Simulation summary

r2SCAN+rVV10 gives Ba3OSe2 (C2/c) a root mean square displacement (RMSD) of Se along the crystallographic a axis at 298 K of 0.148 Å, a √⟨u_b²⟩ of Se at 298 K of 0.117 Å and a r.m.s. amplitude of thermal vibration of Se along the c-axis at T = 298 K of 0.116 Å. r2SCAN+U+rVV10 predicts that titanium trichloride (TiCl<sub>3</sub>) (C2/c) has a root mean square displacement (RMSD) of Ti along the crystallographic a axis at 298 K of 0.116 Å, a √⟨u_b²⟩ of Ti at 298 K of 0.112 Å, a r.m.s. amplitude of thermal vibration of Ti along the c-axis at T = 298 K of 0.137 Å, a root mean square displacement (RMSD) of Cl along the crystallographic a axis at 298 K of 0.138 Å, a √⟨u_b²⟩ of Cl at 298 K of 0.135 Å and a r.m.s. amplitude of thermal vibration of Cl along the c-axis at T = 298 K of 0.145 Å. r2SCAN gives strontium magnesium oxide (SrMgO<sub>2</sub>) (Pnma) a root mean square displacement (RMSD) of Sr along the crystallographic a axis at 298 K of 0.085 Å, a √⟨u_b²⟩ of Sr at 298 K of 0.069 Å, a r.m.s. amplitude of thermal vibration of Sr along the c-axis at T = 298 K of 0.076 Å, a root mean square displacement (RMSD) of Mg along the crystallographic a axis at 298 K of 0.080 Å, a √⟨u_b²⟩ of Mg at 298 K of 0.072 Å and a r.m.s. amplitude of thermal vibration of Mg along the c-axis at T = 298 K of 0.074 Å. r2SCAN+rVV10 gives rubidium sodium thorium sulfide (Rb<sub>3</sub>NaTh<sub>2</sub>S<sub>6</sub>) (C2/m) a root mean square displacement (RMSD) of Th along the crystallographic a axis at 298 K of 0.087 Å, a √⟨u_b²⟩ of Th at 298 K of 0.086 Å, a r.m.s. amplitude of thermal vibration of Th along the c-axis at T = 298 K of 0.094 Å, a root mean square displacement (RMSD) of S along the crystallographic a axis at 298 K of 0.109 Å, a √⟨u_b²⟩ of S at 298 K of 0.109 Å and a r.m.s. amplitude of thermal vibration of S along the c-axis at T = 298 K of 0.107 Å. r2SCAN+U predicts that FeO<sub>7</sub>P<sub>2</sub>Pb (P2<sub>1</sub>/c) has a root mean square displacement (RMSD) of Pb along the crystallographic a axis at 298 K of 0.095 Å, a √⟨u_b²⟩ of Pb at 298 K of 0.100 Å, a r.m.s. amplitude of thermal vibration of Pb along the c-axis at T = 298 K of 0.118 Å, a root mean square displacement (RMSD) of Fe along the crystallographic a axis at 298 K of 0.089 Å, a √⟨u_b²⟩ of Fe at 298 K of 0.082 Å and a r.m.s. amplitude of thermal vibration of Fe along the c-axis at T = 298 K of 0.099 Å. r2SCAN gives gadolinium zinc oxide (Gd<sub>2</sub>ZnO<sub>4</sub>) (C2/m) a root mean square displacement (RMSD) of Gd along the crystallographic a axis at 298 K of 0.074 Å, a √⟨u_b²⟩ of Gd at 298 K of 0.066 Å, a r.m.s. amplitude of thermal vibration of Gd along the c-axis at T = 298 K of 0.072 Å, a root mean square displacement (RMSD) of Zn along the crystallographic a axis at 298 K of 0.083 Å, a √⟨u_b²⟩ of Zn at 298 K of 0.171 Å and a r.m.s. amplitude of thermal vibration of Zn along the c-axis at T = 298 K of 0.083 Å. r2SCAN+U gives CaCrO<sub>12</sub>P<sub>3</sub>Ti (R3c) a r.m.s. amplitude of thermal vibration of Ca along the c-axis at T = 298 K of 0.066 Å, a 298 K rms displacement ⟨u_⊥c²⟩^(1/2) of calcium atoms of 0.117 Å, a r.m.s. amplitude of thermal vibration of Cr along the c-axis at T = 298 K of 0.058 Å, a 298 K rms displacement ⟨u_⊥c²⟩^(1/2) of chromium atoms of 0.066 Å, a r.m.s. amplitude of thermal vibration of Ti along the c-axis at T = 298 K of 0.058 Å and a 298 K rms displacement ⟨u_⊥c²⟩^(1/2) of titanium atoms of 0.067 Å. r2SCAN gives Mg<sub>6</sub>S<sub>5</sub>Se (C2/m) a root mean square displacement (RMSD) of S along the crystallographic a axis at 298 K of 0.082 Å, a √⟨u_b²⟩ of S at 298 K of 0.082 Å and a r.m.s. amplitude of thermal vibration of S along the c-axis at T = 298 K of 0.082 Å. r2SCAN gives N<sub>2</sub>STh<sub>2</sub> (P-3m1) a r.m.s. amplitude of thermal vibration of Th along the c-axis at T = 298 K of 0.059 Å, a 298 K rms displacement ⟨u_⊥c²⟩^(1/2) of thorium atoms of 0.060 Å, a r.m.s. amplitude of thermal vibration of N along the c-axis at T = 298 K of 0.074 Å, a 298 K rms displacement ⟨u_⊥c²⟩^(1/2) of nitrogen atoms of 0.076 Å, a r.m.s. amplitude of thermal vibration of S along the c-axis at T = 298 K of 0.076 Å and a 298 K rms displacement ⟨u_⊥c²⟩^(1/2) of sulfur atoms of 0.083 Å. r2SCAN gives iron zinc carbide (Fe<sub>3</sub>ZnC) (R-3m) a r.m.s. amplitude of thermal vibration of Fe along the c-axis at T = 298 K of 0.070 Å, a 298 K rms displacement ⟨u_⊥c²⟩^(1/2) of iron atoms of 0.071 Å, a r.m.s. amplitude of thermal vibration of Zn along the c-axis at T = 298 K of 0.091 Å, a 298 K rms displacement ⟨u_⊥c²⟩^(1/2) of zinc atoms of 0.075 Å, a r.m.s. amplitude of thermal vibration of C along the c-axis at T = 298 K of 0.062 Å and a 298 K rms displacement ⟨u_⊥c²⟩^(1/2) of carbon atoms of 0.064 Å. r2SCAN+rVV10 predicts that S<sub>3</sub>Sr<sub>4</sub>Te (R-3m) has a r.m.s. amplitude of thermal vibration of Sr along the c-axis at T = 298 K of 0.094 Å, a 298 K rms displacement ⟨u_⊥c²⟩^(1/2) of strontium atoms of 0.093 Å, a r.m.s. amplitude of thermal vibration of Te along the c-axis at T = 298 K of 0.091 Å, a 298 K rms displacement ⟨u_⊥c²⟩^(1/2) of tellurium atoms of 0.096 Å, a r.m.s. amplitude of thermal vibration of S along the c-axis at T = 298 K of 0.095 Å and a 298 K rms displacement ⟨u_⊥c²⟩^(1/2) of sulfur atoms of 0.094 Å. r2SCAN+rVV10 gives TiSb3S8 (R-3m) a r.m.s. amplitude of thermal vibration of Ti along the c-axis at T = 298 K of 0.152 Å, a 298 K rms displacement ⟨u_⊥c²⟩^(1/2) of titanium atoms of 0.089 Å, a r.m.s. amplitude of thermal vibration of Sb along the c-axis at T = 298 K of 0.136 Å, a 298 K rms displacement ⟨u_⊥c²⟩^(1/2) of antimony atoms of 0.086 Å, a r.m.s. amplitude of thermal vibration of S along the c-axis at T = 298 K of 0.117 Å and a 298 K rms displacement ⟨u_⊥c²⟩^(1/2) of sulfur atoms of 0.110 Å. r2SCAN gives alpha-strontium metasilicate a root mean square displacement (RMSD) of Sr along the crystallographic a axis at 298 K of 0.084 Å, a √⟨u_b²⟩ of Sr at 298 K of 0.085 Å, a r.m.s. amplitude of thermal vibration of Sr along the c-axis at T = 298 K of 0.079 Å, a root mean square displacement (RMSD) of Si along the crystallographic a axis at 298 K of 0.074 Å, a √⟨u_b²⟩ of Si at 298 K of 0.074 Å and a r.m.s. amplitude of thermal vibration of Si along the c-axis at T = 298 K of 0.069 Å. r2SCAN+rVV10 gives orthorhombic cesium lead bromide (Pnma) a root mean square displacement (RMSD) of Cs along the crystallographic a axis at 298 K of 0.165 Å, a √⟨u_b²⟩ of Cs at 298 K of 0.163 Å, a r.m.s. amplitude of thermal vibration of Cs along the c-axis at T = 298 K of 0.162 Å, a root mean square displacement (RMSD) of Pb along the crystallographic a axis at 298 K of 0.160 Å, a √⟨u_b²⟩ of Pb at 298 K of 0.133 Å and a r.m.s. amplitude of thermal vibration of Pb along the c-axis at T = 298 K of 0.152 Å. r2SCAN predicts that CaMg3(CO3)4 (R32) has a r.m.s. amplitude of thermal vibration of Ca along the c-axis at T = 298 K of 0.094 Å, a 298 K rms displacement ⟨u_⊥c²⟩^(1/2) of calcium atoms of 0.095 Å, a r.m.s. amplitude of thermal vibration of Mg along the c-axis at T = 298 K of 0.088 Å, a 298 K rms displacement ⟨u_⊥c²⟩^(1/2) of magnesium atoms of 0.076 Å, a r.m.s. amplitude of thermal vibration of C along the c-axis at T = 298 K of 0.086 Å and a 298 K rms displacement ⟨u_⊥c²⟩^(1/2) of carbon atoms of 0.074 Å. r2SCAN predicts that CuSeO4 (Pnma) has a root mean square displacement (RMSD) of O along the crystallographic a axis at 298 K of 0.108 Å, a √⟨u_b²⟩ of O at 298 K of 0.100 Å and a r.m.s. amplitude of thermal vibration of O along the c-axis at T = 298 K of 0.111 Å. r2SCAN+U predicts that MnO<sub>6</sub>SnTe (P321) has a r.m.s. amplitude of thermal vibration of O along the c-axis at T = 298 K of 0.081 Å and a 298 K rms displacement ⟨u_⊥c²⟩^(1/2) of oxygen atoms of 0.076 Å. r2SCAN predicts that Sr3TeO6 (P21/c) has a root mean square displacement (RMSD) of O along the crystallographic a axis at 298 K of 0.100 Å, a √⟨u_b²⟩ of O at 298 K of 0.099 Å and a r.m.s. amplitude of thermal vibration of O along the c-axis at T = 298 K of 0.103 Å. r2SCAN+rVV10 predicts that bismuth telluride (Bi<sub>2</sub>Te<sub>3</sub>) (R3m) has a r.m.s. amplitude of thermal vibration of Bi along the c-axis at T = 298 K of 0.135 Å, a 298 K rms displacement ⟨u_⊥c²⟩^(1/2) of bismuth atoms of 0.116 Å, a r.m.s. amplitude of thermal vibration of Te along the c-axis at T = 298 K of 0.122 Å and a 298 K rms displacement ⟨u_⊥c²⟩^(1/2) of tellurium atoms of 0.108 Å. r2SCAN predicts that CdLi<sub>2</sub>O<sub>4</sub>Si (Pnma) has a root mean square displacement (RMSD) of Li along the crystallographic a axis at 298 K of 0.101 Å, a √⟨u_b²⟩ of Li at 298 K of 0.105 Å, a r.m.s. amplitude of thermal vibration of Li along the c-axis at T = 298 K of 0.105 Å, a root mean square displacement (RMSD) of Cd along the crystallographic a axis at 298 K of 0.108 Å, a √⟨u_b²⟩ of Cd at 298 K of 0.080 Å and a r.m.s. amplitude of thermal vibration of Cd along the c-axis at T = 298 K of 0.094 Å. r2SCAN gives strontium palladium iridium oxide (Sr<sub>2</sub>PdIrO<sub>6</sub>) (C2/m) a root mean square displacement (RMSD) of Ir along the crystallographic a axis at 298 K of 0.075 Å, a √⟨u_b²⟩ of Ir at 298 K of 0.055 Å, a r.m.s. amplitude of thermal vibration of Ir along the c-axis at T = 298 K of 0.065 Å, a root mean square displacement (RMSD) of O along the crystallographic a axis at 298 K of 0.100 Å, a √⟨u_b²⟩ of O at 298 K of 0.090 Å and a r.m.s. amplitude of thermal vibration of O along the c-axis at T = 298 K of 0.094 Å. r2SCAN predicts that GdY3V4O16 (C222) has a root mean square displacement (RMSD) of V along the crystallographic a axis at 298 K of 0.060 Å, a √⟨u_b²⟩ of V at 298 K of 0.070 Å, a r.m.s. amplitude of thermal vibration of V along the c-axis at T = 298 K of 0.070 Å, a root mean square displacement (RMSD) of O along the crystallographic a axis at 298 K of 0.087 Å, a √⟨u_b²⟩ of O at 298 K of 0.100 Å and a r.m.s. amplitude of thermal vibration of O along the c-axis at T = 298 K of 0.100 Å. r2SCAN+rVV10 gives Ag<sub>2</sub>SSnTe<sub>2</sub> (Cmc2<sub>1</sub>) a root mean square displacement (RMSD) of Ag along the crystallographic a axis at 298 K of 0.216 Å, a √⟨u_b²⟩ of Ag at 298 K of 0.205 Å, a r.m.s. amplitude of thermal vibration of Ag along the c-axis at T = 298 K of 0.198 Å, a root mean square displacement (RMSD) of Sn along the crystallographic a axis at 298 K of 0.130 Å, a √⟨u_b²⟩ of Sn at 298 K of 0.131 Å and a r.m.s. amplitude of thermal vibration of Sn along the c-axis at T = 298 K of 0.125 Å. r2SCAN+rVV10 gives sanguite (potassium copper trichloride) (P2<sub>1</sub>/c) a root mean square displacement (RMSD) of Cl along the crystallographic a axis at 298 K of 0.171 Å, a √⟨u_b²⟩ of Cl at 298 K of 0.154 Å and a r.m.s. amplitude of thermal vibration of Cl along the c-axis at T = 298 K of 0.139 Å. r2SCAN+rVV10 gives silicon monoselenide (SiSe) (Cmc2<sub>1</sub>) a root mean square displacement (RMSD) of Si along the crystallographic a axis at 298 K of 0.093 Å, a √⟨u_b²⟩ of Si at 298 K of 0.138 Å, a r.m.s. amplitude of thermal vibration of Si along the c-axis at T = 298 K of 0.104 Å, a root mean square displacement (RMSD) of Se along the crystallographic a axis at 298 K of 0.091 Å, a √⟨u_b²⟩ of Se at 298 K of 0.138 Å and a r.m.s. amplitude of thermal vibration of Se along the c-axis at T = 298 K of 0.165 Å. r2SCAN predicts that SrGeN2 (C2/c) has a root mean square displacement (RMSD) of Sr along the crystallographic a axis at 298 K of 0.098 Å, a √⟨u_b²⟩ of Sr at 298 K of 0.098 Å, a r.m.s. amplitude of thermal vibration of Sr along the c-axis at T = 298 K of 0.075 Å, a root mean square displacement (RMSD) of Ge along the crystallographic a axis at 298 K of 0.059 Å, a √⟨u_b²⟩ of Ge at 298 K of 0.059 Å and a r.m.s. amplitude of thermal vibration of Ge along the c-axis at T = 298 K of 0.058 Å. r2SCAN+rVV10 predicts that GeIn<sub>4</sub>Sb<sub>2</sub>Te (I-42m) has a r.m.s. amplitude of thermal vibration of Te along the c-axis at T = 298 K of 0.116 Å and a 298 K rms displacement ⟨u_⊥c²⟩^(1/2) of tellurium atoms of 0.113 Å. r2SCAN predicts that cesium fluoride (CsF<sub>2</sub>) (I4/mmm) has a r.m.s. amplitude of thermal vibration of Cs along the c-axis at T = 298 K of 0.164 Å, a 298 K rms displacement ⟨u_⊥c²⟩^(1/2) of cesium atoms of 0.154 Å, a r.m.s. amplitude of thermal vibration of F along the c-axis at T = 298 K of 0.164 Å and a 298 K rms displacement ⟨u_⊥c²⟩^(1/2) of fluorine atoms of 0.202 Å. r2SCAN+rVV10 gives cesium dysprosium cadmium telluride (CsDyCdTe<sub>3</sub>) (Cmcm) a root mean square displacement (RMSD) of Cs along the crystallographic a axis at 298 K of 0.149 Å, a √⟨u_b²⟩ of Cs at 298 K of 0.144 Å, a r.m.s. amplitude of thermal vibration of Cs along the c-axis at T = 298 K of 0.184 Å, a root mean square displacement (RMSD) of Dy along the crystallographic a axis at 298 K of 0.103 Å, a √⟨u_b²⟩ of Dy at 298 K of 0.134 Å and a r.m.s. amplitude of thermal vibration of Dy along the c-axis at T = 298 K of 0.106 Å. r2SCAN+rVV10 predicts that F<sub>10</sub>SbTa (P-1) has a root mean square displacement (RMSD) of F along the crystallographic a axis at 298 K of 0.157 Å, a √⟨u_b²⟩ of F at 298 K of 0.155 Å and a r.m.s. amplitude of thermal vibration of F along the c-axis at T = 298 K of 0.160 Å. r2SCAN predicts that strontium magnesium platinum oxide (Sr<sub>2</sub>MgPtO<sub>6</sub>) (R-3) has a r.m.s. amplitude of thermal vibration of O along the c-axis at T = 298 K of 0.108 Å and a 298 K rms displacement ⟨u_⊥c²⟩^(1/2) of oxygen atoms of 0.100 Å. r2SCAN gives NpPS<sub>4</sub> (I4<sub>1</sub>/acd) a r.m.s. amplitude of thermal vibration of Np along the c-axis at T = 298 K of 0.094 Å, a 298 K rms displacement ⟨u_⊥c²⟩^(1/2) of neptunium atoms of 0.103 Å, a r.m.s. amplitude of thermal vibration of P along the c-axis at T = 298 K of 0.089 Å, a 298 K rms displacement ⟨u_⊥c²⟩^(1/2) of phosphorus atoms of 0.102 Å, a r.m.s. amplitude of thermal vibration of S along the c-axis at T = 298 K of 0.111 Å and a 298 K rms displacement ⟨u_⊥c²⟩^(1/2) of sulfur atoms of 0.117 Å.